Calculated properties

Q: What does MACE-MPA-0 (machine-learned potential) give for Al4GeO8 in C2/m?
A: The unit cell volume (Z = 2) is 265.4 Å³.

Q: What does GGA-PBEsol give for GeSi8C in R3m?
A: The unit cell volume (hexagonal axes, Z = 3) is 548.6 Å³.

Task: estimate the AM05 result for CuNb2 in I4/mcm.
Answer: unit cell volume (Z = 4) 189.1 Å³ and volume per atom 15.75 Å³

Task: estimate the PET-OMat-S (machine-learned potential) result for Bi3Sn2Ag in Cc.
Answer: unit cell volume 939.1 Å³ and number of atoms in the cell 24

Task: estimate the GGA-PBEsol result for Ni2LaSi in Pmmn.
Answer: unit cell volume (8 atoms) 135.7 Å³

Q: What does r2SCAN+rVV10 give for NiSiSe in Pca2_1?
A: The unit cell volume is 182.8 Å³, the number of formula units Z is 4 and the volume per atom is 15.23 Å³.

Task: estimate the revPBE+D3 result for KYbSiS4 in P21.
Answer: unit cell volume 325.5 Å³, number of atoms in the cell 14 and volume per atom 23.25 Å³

Q: What does r2SCAN+rVV10 give for SnZrHf2S8 in P2/m?
A: The unit cell volume is 273.3 Å³ and the number of atoms in the cell is 12.

Task: estimate the GGA-PBE result for cubic barium fluoride.
Answer: unit cell volume 246.2 Å³ and number of formula units Z 4

Task: estimate the rev-vdW-DF2 result for BiRuO3 in P4mm.
Answer: unit cell volume 64.18 Å³ and number of formula units Z 1

Task: estimate the PET-MAD-S 1.6 (machine-learned potential) result for Y2Ga3Sb5 in Imm2 (remark: doubtful: it relaxed to a cell whose proportions differ from the given one's by over 8%).
Answer: unit cell volume (Z = 2) 613.5 Å³ and volume per atom 30.67 Å³

Task: estimate the r2SCAN meta-GGA result for Sr2Mg6In3 in P-62m.
Answer: unit cell volume (Z = 1) 314.2 Å³

Task: estimate the r2SCAN meta-GGA result for InZn2N in P1.
Answer: unit cell volume (80 atoms) 1234 Å³

Q: What does GGA-PBEsol give for Sn6Ir2CuRh3Ba3 in F222 (remark: doubtful: it relaxed to a cell whose proportions differ from the given one's by over 8%)?
A: The unit cell volume (Z = 4) is 1412 Å³.

Q: What does TPSS give for Sn3Si in R3m?
A: The unit cell volume (hexagonal axes) is 382.0 Å³ and the number of formula units Z is 3.

Q: What does GFN1-xTB (tight binding) give for Pt in Fm-3m?
A: The unit cell volume (4 atoms) is 69.17 Å³.

Q: What does vdW-DF-cx give for α-GeSe in Pnma?
A: The unit cell volume (8 atoms) is 179.5 Å³.

Q: What does r2SCAN meta-GGA give for ScGa3O3 in C2/m?
A: The unit cell volume is 1984 Å³ and the number of formula units Z is 20.

Q: What does PET-OMat-S (machine-learned potential) give for SnCoLa2 in R3m?
A: The unit cell volume (hexagonal axes, 12 atoms) is 314.9 Å³ and the volume per atom is 26.24 Å³.

Q: What does GGA-PBEsol give for cubic antiperovskite PdCu3N?
A: The unit cell volume is 56.24 Å³ and the number of atoms in the cell is 5.

Q: What does r2SCAN meta-GGA give for GaZn2SrSi in I4mm?
A: The unit cell volume (Z = 2) is 194.4 Å³.

Task: estimate the BEEF-vdW result for Pb2Cs2I2Cl3Br in Amm2.
Answer: unit cell volume (20 atoms) 856.7 Å³

Q: What does GGA-PBEsol give for Si6Ge5C in P1?
A: The unit cell volume is 229.7 Å³ and the number of atoms in the cell is 12.

Q: What does PET-OMat-S+D3(BJ) (machine-learned potential) give for MgB2Br8 in P-3m1?
A: The unit cell volume is 331.3 Å³ and the number of atoms in the cell is 11.